- α-quartz GeO2 (P3221): DFT-PBEsol unit-cell volume 123.3 Å³, number of atoms in the cell 9, volume per atom 13.70 Å³
- full-Heusler Co2MnSi: DFT-PBEsol unit-cell volume (Z = 4) 171.7 Å³